## Au2 Mg1 O16 S4 (Fdd2, #43)
DFT-r2SCAN results
calculated electronic band gap E_g in the nonpolar reference state: 2.28 eV